Computed values

Within BLYP, tetragonal VCaSrO4 [I4mm, #107] (remark: other calculations of this phase find no net moment) is found to have a net moment of 0.85 μB/formula unit.
Within r2SCAN+rVV10, triclinic VScAsSe2 [P1, #1] (remark: the magnetic order is undecided) is found to have a magnetic moment per formula unit of 0.37 μB.
tetragonal V2TaO4F2 [P4_2/mnm, #136] was studied in DFT (r2SCAN), where its total spin moment equals 5.00 μB per formula unit.
trigonal Zn3Cu2MgO6 [P31m, #157] was studied in DFT (r2SCAN) (remark: another spin order may be lower), where its magnetic moment equals 2.00 μB/formula unit.
Within r2SCAN+rVV10, tetragonal ThCaTe2 [P4/mmm, #123] is found to have a total moment μ_tot of 0.00 μB per formula unit.
orthorhombic RhLa2 [Pnnm, #58] was studied in DFT (r2SCAN), where its magnetic moment per formula unit equals 0.00 μB.
Within DFT (r2SCAN), monoclinic V2BaTeO8 [P2_1/c, #14] is found to have a magnetic moment of 0.00 μB per formula unit.
Within rev-vdW-DF2, tetragonal SnY2Se2 [P4/nmm, #129] is found to have a magnetic moment per formula unit of 0.00 μB.
Within r2SCAN+U, rodolicoite (FePO4) is found to have a magnetic moment of 0.00 μB per formula unit.
Within r2SCAN+rVV10, trigonal PtPdIr [P-3m1, #164] is found to have a total magnetic moment of 0.00 μB per formula unit.
MgCoPt2 [P4/mmm] was studied in DFT (r2SCAN), where its total spin moment equals 2.47 μB/formula unit.
Au2SbI [I41/amd] was studied in r2SCAN+rVV10, where its total magnetic moment per formula unit equals 0.00 μB.
Within vdW-DF-cx, MnBr2 [P-3m1] (remark: in its own antiferromagnetic order) is found to have a total spin moment of 0.00 μB per formula unit.
cristobalite-type BAsO4 [I-4] was studied in DFT (r2SCAN), where its total magnetic moment equals 0.00 μB/formula unit.
orthorhombic Nb2MgO4 [Pmma, #51] was studied in r2SCAN+rVV10, where its total spin moment equals 0.00 μB per formula unit.
trigonal Ir9FeCr2 [P-3m1, #164] was studied in PBEsol+SOC (remark: another spin order may be lower), where its magnetic moment equals 4.97 μB/formula unit.
CaLa2CoO6 [P-1] was studied in r2SCAN+U, where its total spin moment equals 0.00 μB/formula unit.
orthorhombic Ni2Fe3Mn3Zr4 [Amm2, #38] was studied in DFT (r2SCAN), where its net moment equals 12.89 μB/formula unit.
Hf2ZrMoSe8 [C2/m] was studied in BEEF-vdW (remark: another spin order may be lower), where its magnetic moment per formula unit equals 1.62 μB.
Within DFT-PBE, CsCd4As3 [P4/mmm] is found to have a magnetic moment per formula unit of 0.00 μB.
Within DFT-PBEsol, tetragonal In4V2Ca [I4/mmm, #139] (remark: not the ground state) is found to have a net magnetic moment of 0.86 μB/formula unit.
rhombohedral RhNi3Te8 [R-3, #148] was studied in DFT (r2SCAN) (remark: the magnetic order is undecided), where its net moment equals 0.91 μB/formula unit.
Within DFT (r2SCAN), rhombohedral Ti2CaSrO6 [R3, #146] is found to have a magnetic moment of 0.00 μB per formula unit.
LaFe4Sb12 [Im-3] was studied in vdW-DF-cx, where its total magnetic moment per formula unit equals 0.91 μB.
Within hybrid DFT (HSE06), VNbSe4 [Pmma] (remark: another spin order may be lower) is found to have a total spin moment of 2.00 μB per formula unit.
Within DFT-PBE, K4Co7Pb2 [R-3m] is found to have a total magnetic moment of 0.00 μB/formula unit.
Sr6Bi2PS [P21/c] was studied in r2SCAN+rVV10, where its net magnetic moment equals 0.99 μB per formula unit.
monoclinic CrSi3 [C2/m, #12] was studied in DFT (r2SCAN) (remark: the magnetic order is undecided), where its net moment per formula unit equals 0.29 μB.
monoclinic Ge5Se4S [C2/m, #12] was studied in r2SCAN+rVV10, where its magnetic moment equals 0.00 μB/formula unit.
Within r2SCAN+U, triclinic CuBi2F11 [P-1, #2] is found to have a net magnetic moment of 0.00 μB per formula unit.
trigonal Co4Zr16As17 [P-3m1, #164] was studied in DFT (r2SCAN) (remark: the magnetic order is undecided), where its magnetic moment equals 0.00 μB/formula unit.
Within DFT (r2SCAN), monoclinic SrGa2O7B2 [Cm, #8] is found to have a net moment of 0.00 μB/formula unit.